Calculated properties

At the r2SCAN+U level, alpha-sodium cobalt oxide shows a rms displacement at 298 K (Na, c) of 0.079 Å, a rms displacement at 298 K (Na, perpendicular to c) of 0.082 Å, a rms displacement at 298 K (Co, c) of 0.054 Å, a rms displacement at 298 K (Co, perpendicular to c) of 0.046 Å, a rms displacement at 298 K (O, c) of 0.064 Å and a rms displacement at 298 K (O, perpendicular to c) of 0.060 Å.